Calculated properties

crystal, space group, system, functional, remark, result
LaMg7Ag5, Imm2, -, r2SCAN, -, ε1 at 633 nm -15; Im(ε) at 633 nm 12
PtSi3P2, P1, T = 600 K, r2SCAN, -, "grain-interior phonon thermal conductivity parallel to a at 100 nm grain size 5.3 W m⁻¹ K⁻¹; single-grain lattice thermal conductivity κl (b axis, 100 nm grain) 5.7 W m⁻¹ K⁻¹; lattice thermal conductivity along the c axis within a single 100 nm grain 5.1 W m⁻¹ K⁻¹"
amorphous B57H22Si21 at 2.141 g/cm³, -, -, r2SCAN with HSE06's shift, a learned potential made the glass; this method failed a lab check: refractive index, optical constant n at 633 nm 3.466
Rh6Ga2B, Fm-3m, -, r2SCAN, -, interband part of Im ε(ω) at a photon energy of 3 eV 13; interband part of Im ε(ω) at a photon energy of 5 eV 6.4
CoNbTe2, P21/c, -, r2SCAN+rVV10, -, mean imaginary dielectric constant ε₂ due to interband transitions at wavelengths of 800 to 2500 nm 19
V3Ru, Pm-3n, -, WC, "doubtful: the average over energy may be far from the value at the Fermi level itself, and can even change the other way", electronic DOS in a window of about ±0.2 eV centered on the Fermi energy 0.827 states/eV per atom
α-quartz silica, -, H(i)–F(O), PBE0, -, (2+/0) transition level above the valence band 3.37 eV; (0/2-) transition level above the valence band 7.67 eV
Y5In4Al, P4/mmm, -, r2SCAN, -, elastic tensor component C11 73.8 GPa; elastic tensor component C12 54.3 GPa; elastic tensor component C13 59.0 GPa; elastic tensor component C33 69.6 GPa; elastic tensor component C44 51.6 GPa; elastic tensor component C66 52.9 GPa
ZrCu2Ni2Ga, Imm2, +1% biaxial strain in the (001) plane, MN15-L, -, calculated band gap 0.0 eV
Cu2CdGeTe2Se2, Fmm2, Cu vacancy, r2SCAN+rVV10 with HSE06 band edges, -, (0/1-) acceptor level above the valence band 0.03 eV; (0/1-) acceptor level below the conduction band 0.58 eV
Sn2Te5, C2/m, -, r2SCAN+rVV10, -, formation energy -0.1 eV atom⁻¹
RbYS4, P4/nbm, -, r2SCAN, -, valence-band hole effective mass within the ab plane 0.34 m_e